Q: What does DFT-PBE give for B$_{4}$FePt$_{3}$ [Pm, #6] (remark: another spin order may be lower)?
A: The net moment per formula unit is 0.78 μB.

Q: What does r2SCAN+rVV10 give for GeSc$_{5}$Te$_{5}$ [C2/m, #12]?
A: The total spin moment per formula unit is 0.00 μB.

Q: What does r2SCAN+U give for BaNi$_{2}$O$_{6}$ [P$\bar{3}$1m, #162]?
A: The total spin moment is 2.00 μB/formula unit.

Task: estimate the DFT-r2SCAN result for Th2PO2 [P-3m1].
Answer: total magnetic moment 0.77 μB per formula unit

Task: estimate the optB86b-vdW result for beta-PbO [Pbcm].
Answer: total spin moment per formula unit 0.00 μB

Task: estimate the DFT-r2SCAN result for MoP$_{2}$ [I4/mcm, #140].
Answer: net moment m per formula unit 0.00 μ_B

Task: estimate the r2SCAN+rVV10 result for P$_{3}$Sn [R$\bar{3}$m, #166].
Answer: magnetic moment per formula unit 0.00 μB

Task: estimate the r2SCAN+rVV10 result for Mg$_{4}$SSe$_{3}$ [R3m, #160].
Answer: magnetic moment 0.00 μB/formula unit

Task: estimate the DFT-PBEsol result for CoFeNi$_{3}$ [R3m, #160] (remark: another spin order may be lower).
Answer: total spin moment 5.97 μB/formula unit

Q: What does r2SCAN+rVV10 give for FO$_{2}$RbV [Pmm2, #25]?
A: The total magnetic moment is 0.00 μB/formula unit.

Q: What does r2SCAN+rVV10 give for CdCl$_{2}$Cu$_{2}$O$_{8}$Te$_{3}$ [P2/c, #13]?
A: The magnetic moment is 0.00 μB/formula unit.

Q: What does r2SCAN+rVV10 give for Fe2Te [P-3m1]?
A: The total spin moment is 5.77 μB/formula unit.

Q: What does r2SCAN+rVV10 give for NaO$_{3}$Os [R$\bar{3}$, #148]?
A: The total spin moment per formula unit is 0.00 μB.

Q: What does PBEsol+SOC give for Al$_{2}$BiIrO$_{8}$ [Cmmm, #65]?
A: The magnetic moment is 0.09 μB per formula unit.

Q: What does DFT-r2SCAN give for Be$_{2}$S$_{3}$Zn [Fdd2, #43]?
A: The total magnetic moment is 0.00 μB per formula unit.

Task: estimate the DFT-r2SCAN result for BaFO$_{3}$V [Pnma, #62].
Answer: total magnetic moment 0.00 μB per formula unit

Task: estimate the r2SCAN+rVV10 result for ClHSc [R$\bar{3}$m, #166].
Answer: net magnetic moment 0.00 μB per formula unit

Q: What does DFT-r2SCAN give for HoMg [Pm$\bar{3}$m, #221] (remark: 4f moments left out)?
A: The total magnetic moment is 0.00 μB per formula unit.

Q: What does DFT-r2SCAN give for Eu2Cu6P5 [I4/mmm]?
A: The total magnetic moment is 13.59 μB/formula unit.

Q: What does DFT-HSE06 give for Y2Zr3O9 [P1]?
A: The total spin moment is 0.00 μB/formula unit.

Q: What does DFT-HSE06 give for AsFe$_{2}$Ni$_{10}$P [I4/mmm, #139] (remark: another spin order may be lower)?
A: The magnetic moment is 10.32 μB/formula unit.

Q: What does r2SCAN+D4 give for 2H-MoSe$_{2}$?
A: The magnetic moment is 0.00 μB/formula unit.

Q: What does rVV10 give for I$_{6}$MnPb$_{2}$ [P$\bar{3}$1m, #162] (remark: other calculations of this phase find no net moment)?
A: The magnetic moment is 5.00 μB/formula unit.

Task: estimate the HSE06+D3 result for InS$_{3}$Y [Cmc2$_{1}$, #36].
Answer: magnetic moment 0.00 μB/formula unit